lithium hexahydroxoplatinate(IV) in P-3, holes in the valence band by HSE06+SOC (remark: The holes are so heavy that they may hop rather than move in bands, which the calculation assumes) => Seebeck coefficient at 900 K (doping 1e+18 per cm³) 846 μV/K, Seebeck coefficient at 900 K (doping 1e+19 per cm³) 648 μV/K, Seebeck coefficient at 900 K (doping 1e+20 per cm³) 449 μV/K, Seebeck coefficient at 900 K (doping 1e+21 per cm³) 247 μV/K